Calculated properties

Task: estimate the CHGNet 0.3.0 (machine-learned potential) result for BaNi2P2 in I4/mmm (+3.6% biaxial strain in the (001) plane).
Answer: wavenumber of the lowest-lying optical phonon at the Brillouin zone centre (negative if imaginary) 61.60 cm-1

Q: What does DFT (r2SCAN) give for Cd3HgTl4Cl4 in I-42m (+2.4% biaxial strain in the (001) plane)?
A: The wavenumber of the lowest-lying optical phonon at the Brillouin zone centre (negative if imaginary) is 11.61 cm-1.

Q: What does SevenNet-l3i5 (machine-learned potential) give for CuGe2PdSc in #119 ((001) in-plane biaxial strain of -2.4%)?
A: The wavenumber of the lowest-lying optical phonon at the Brillouin zone centre (negative if imaginary) is 75.93 cm-1.

Q: What does DFT (PBEsol) give for Al3N2P in #119 (with the lattice vectors of Ga3N2P)?
A: The wavenumber of the lowest-lying optical phonon at the Brillouin zone centre (negative if imaginary) is 174.9 cm-1.

Q: What does DFT (PBEsol) give for Mo2Nb in #63 (under 6 GPa pressure)?
A: The wavenumber of the lowest-lying optical phonon at the Brillouin zone centre (negative if imaginary) is 149.1 cm-1.

Q: What does DFT (r2SCAN) give for beta-aluminum titanate?
A: The wavenumber of the lowest-lying optical phonon at the Brillouin zone centre (negative if imaginary) is 166.6 cm-1, the orientation-averaged phonon thermal conductivity at 300 K is 12.84 W/m-K and the isotropic average of the lattice thermal conductivity tensor at 300 K in the absence of isotopic disorder is 12.88 W/m-K.
Measurements on it find a thermal conductivity of 2 W/(m K) (tialite, ceramic, sintered at 1500 C, density only 2.9-3.0 g/cm3).

Q: What does DFT (r2SCAN) give for Ge2LaMg in #123 (with the lattice vectors of MgLaSn2)?
A: The wavenumber of the lowest-lying optical phonon at the Brillouin zone centre (negative if imaginary) is -72.06 cm-1.

Task: estimate the DFT (PBEsol) result for ZrTiFeAl3 in R3m.
Answer: wavenumber of the lowest-lying optical phonon at the Brillouin zone centre (negative if imaginary) 110.6 cm-1

Q: What does DFT (PBEsol) give for HfN2Zr in #141?
A: The wavenumber of the lowest-lying optical phonon at the Brillouin zone centre (negative if imaginary) is 132.6 cm-1, the phonon-induced electrical resistivity parallel to the basal plane at 300 K is 11.09 μΩ cm, the c-axis ρe-ph at 300 K is 14.52 μΩ cm, the electron-phonon coupling constant λ is 0.681 and the mean free path of electrons at 300 K is 6.133 nm.

Task: estimate the DFT (r2SCAN) result for In2Bi in P63/mmc.
Answer: wavenumber of the lowest-lying optical phonon at the Brillouin zone centre (negative if imaginary) -29.08 cm-1

Q: What does SevenNet-0+D3(BJ) (machine-learned potential) give for AgCaClSe in #166?
A: The wavenumber of the lowest-lying optical phonon at the Brillouin zone centre (negative if imaginary) is 49.04 cm-1.

Task: estimate the DFT (PBEsol) result for Pt3Zn5 in Cmmm.
Answer: wavenumber of the lowest-lying optical phonon at the Brillouin zone centre (negative if imaginary) 57.05 cm-1, electron-phonon coupling constant λ 0.273 and mean free path of electrons at 300 K 16.07 nm

Q: What does SevenNet-0 (machine-learned potential) give for L10 InMg?
A: The wavenumber of the lowest-lying optical phonon at the Brillouin zone centre (negative if imaginary) is 119.4 cm-1.

Task: estimate the hybrid DFT (HSE06) result for FePdRe in #156 (with the lattice vectors of ReFeNi) (remark: doubtful: a control may not isolate what it is meant to, or may not be quite as described).
Answer: wavenumber of the lowest-lying optical phonon at the Brillouin zone centre (negative if imaginary) 79.22 cm-1

Q: What does rVV10 give for MgSnO3 in P21/m (-1.5% biaxial strain in the (001) plane)?
A: The wavenumber of the lowest-lying optical phonon at the Brillouin zone centre (negative if imaginary) is 79.98 cm-1.

Q: What does r2SCAN+rVV10 give for MoSe4V in #187 (with the lattice vectors of MoVS4)?
A: The wavenumber of the lowest-lying optical phonon at the Brillouin zone centre (negative if imaginary) is 41.58 cm-1.